First-principles data

Compound	Space group	Functional	Hole effective mass along the heaviest direction [mₑ]	m<sub>h</sub>* (DOS) [mₑ]	Hole effective density of states (Nv) at room temperature [per cm³]
tetragonal Ga<sub>2</sub>SiS	No. 122	HSE06+SOC	0.82	2.4	9.5e+19